Simulation summary

DFT (r2SCAN) run on Cl5Cs2OSb (space group No. 107) finished: electron band mass = 0.73 mₑ
r2SCAN+rVV10 run on C15H17AuBrN5 (space group No. 2) finished: electron band mass = 2.10 mₑ
DFT (PBEsol) run on CGa3NP2Si (space group No. 6) (remark: doubtful) finished: electron band mass = 0.19 mₑ
DFT (r2SCAN) run on beta-B3Ba3O9Y finished: electron band mass = 1.50 mₑ